DFT results

compound, symmetry, method, result
RuVO5, Cc, r2SCAN+U, unit cell volume 291.5 Å³; number of formula units Z 4; volume per atom 10.41 Å³
BiRhCl₆, C2, rVV10, unit cell volume 429.3 Å³; number of formula units Z 2
Na₂ZnSnS₄, I-42m, HSE, unit cell volume 400.3 Å³; number of formula units Z 2
BaSrMg₄N₄, P-3m1, r2SCAN+rVV10, unit cell volume 148.6 Å³; number of formula units Z 1
TbMoO₄F, P2₁/c, HSE, unit cell volume (Z = 4) 397.0 Å³; volume per atom 14.18 Å³
CoPt₃Ni₃, R3m, GGA-PBEsol, unit cell volume (hexagonal axes) 267.7 Å³; number of atoms in the cell 21
Ge₃Si₅, I-42m, vdW-DF3-opt2, unit cell volume (16 atoms) 339.7 Å³
TlWAsO₆, Ima2, r²SCAN, unit cell volume (Z = 4) 485.6 Å³
zirconium(IV) telluride (ZrTe₂), Pnma, r²SCAN, unit cell volume 357.6 Å³; number of atoms in the cell 12
Ga₂Te₃Se₂, C2/m, r2SCAN+D4, unit cell volume (Z = 2) 412.7 Å³; volume per atom 29.48 Å³
Mg₃Hf₃Ni₅Pd, Cmm2, SOGGA, unit cell volume (24 atoms) 366.5 Å³
VCrMo₂N₄, P-3m1, SevenNet-0 (machine-learned potential), unit cell volume 75.01 Å³; number of formula units Z 1
La₄BiS₇, P-4m2, LDA, unit cell volume (Z = 1) 270.8 Å³
TiAl2, P6/mmm, rSCAN, unit cell volume (3 atoms) 47.68 Å³; volume per atom 15.89 Å³
aluminium trifluoride (AlF₃), P6₃22, r²SCAN, unit cell volume 77.60 Å³; number of atoms in the cell 8
HgP₂, P-3m1, r2SCAN+D4, unit cell volume 69.27 Å³; number of formula units Z 1; volume per atom 23.09 Å³